DFT results

1. C10H7ClN4O7 in P-1: r2SCAN+rVV10 unit cell volume 609.0 Å³, number of formula units Z 2, volume per atom 10.50 Å³
2. orthorhombic AlTi2 in Cmcm, No. 63: PBEsol cell volume (12 atoms) 193.7 Å³
3. monoclinic NbAl2O5 in P2, No. 3: r²SCAN unit cell volume 693.1 Å³, number of formula units Z 8
4. triclinic Al2PbO4 in P1, No. 1: r²SCAN cell volume V 105.2 Å³, number of formula units Z 1, volume per atom 15.03 Å³